compound & space group & functional & highest magnetic moment on any atom [μ_B] & magnetization [T] & lowest energy among non-FM spin configurations, referenced to FM [meV per magnetic atom] \\
\hline
NaFeCl4 & Cmcm & r2SCAN+rVV10 & 3.78 & 0.00 & -4 \\